DFT results

Crystal, Symmetry, Theory, Result
hexagonal Ca3Ge2Mn3Sn, P-62m, r2SCAN meta-GGA, volume of the conventional unit cell (9 atoms) 198.9 Å³; volume per atom 22.10 Å³
cubic HfInMn2, Fm-3m, r2SCAN meta-GGA, volume of the conventional unit cell (16 atoms) 279.2 Å³